Q: What does r2SCAN+rVV10 give for ZnYCsS3 in Cmcm?
A: The hydrogenic donor binding energy is 176.52 meV, the donor Bohr radius is 4.5 Å and the static permittivity ε_s in the screened Coulomb potential of a point charge is 9.6.